Computed values

LAK run on Fe3AlB (Pm-3m) (remark: doubtful) finished: volume of the unit cell = 60.31 Å³, number of atoms in the cell = 5
MACE-MPA-0 (machine-learned potential) run on TiFe2Sn (P4/mmm) finished: volume of the unit cell = 56.56 Å³, number of atoms in the cell = 4, volume per atom = 14.14 Å³
GFN1-xTB (tight binding) run on WMoS₃Se (P3m1, trigonal) (remark: doubtful: it relaxed to a cell whose proportions differ from the given one's by over 8%) finished: volume of the unit cell = 106.4 Å³, number of formula units Z = 1
PET-OMat-S (machine-learned potential) run on Pb₂SnS₂Te (I4mm, tetragonal) finished: volume of the unit cell = 368.9 Å³, number of atoms in the cell = 12, volume per atom = 30.74 Å³
PBE run on Ag₂TaNbO₆ (C2, monoclinic) finished: volume of the unit cell = 334.3 Å³, number of formula units Z = 2, volume per atom = 16.71 Å³
PET-OMAD-S (machine-learned potential) run on InZnBi (Cm, monoclinic) finished: volume of the unit cell = 296.7 Å³, number of atoms in the cell = 12
EAM (force field) run on MgAgCu₂ (I-4m2, tetragonal) finished: volume of the unit cell (8 atoms) = 127.8 Å³, volume per atom = 15.98 Å³
LDA run on Pd₇Au (Fm-3m, cubic) finished: volume of the unit cell (32 atoms) = 464.4 Å³
r2SCAN run on GeMo₂N₄ (I-4m2, tetragonal) finished: volume of the unit cell (Z = 4) = 301.6 Å³
AM05 run on MnP-type tungsten monophosphide (Pnma, orthorhombic) finished: volume of the unit cell (Z = 4) = 114.0 Å³
r2SCAN run on TiCu2 (P4/nmm) finished: volume of the unit cell = 79.67 Å³, number of atoms in the cell = 6, volume per atom = 13.28 Å³
r2SCAN+U run on KVWCl₆ (P3, trigonal) finished: volume of the unit cell = 268.7 Å³, number of atoms in the cell = 9